Calculated properties

| crystal | space group | theory | cell volume (32 atoms) [Å³] |
|---|---|---|---|
| monoclinic ThC₇ | #12 | r2SCAN+rVV10 | 342.1 |